Computed values

With MS1, we obtain for In5As2P2Sb (P1) (P1 order with 44% unlike pairs) (remark: doubtful: it includes the strain energy of another functional's geometry) an energy relative to the P1 order with 67% unlike pairs of 1.577 meV/atom.